Ta$_3$CN$_2$ (Amm2) was studied in optB86b-vdW, where its volume of the unit cell equals 140.1 Å³ and its number of atoms in the cell equals 12.